First-principles data

Crystal & Symmetry & Theory & Calculated band gap [eV] \\
\hline
BaHCl & P4/nmm & HSE06 & 4.52 \\
Mn4Sb2Te & I-4m2 & r2SCAN+rVV10 & 0.44 \\